Simulation summary

When NbS in P-6m2 is calculated with DFT-r2SCAN (remark: metallic, and in good metals electrons carry most of the heat), the κ_e (Wiedemann–Franz, 300 K) is 40 W/(m·K), the B/G is 1.79, the speed of sound (longitudinal) is 7.05 km/s, the shear wave velocity is 3.99 km/s, the mean acoustic wave velocity is 4.44 km/s, the θ_Debye is 528 K and the κ_min is 1.3 W/(m·K).
We ran CHGNet 0.3.0 (machine-learned potential) on Mg2LaHgP3 in P63/mmc (+2.4% uniaxial strain along [11-20], other dimensions held) and found that its lowest q = 0 optical phonon frequency ν_opt (minus sign if imaginary) is 20.43 1/cm.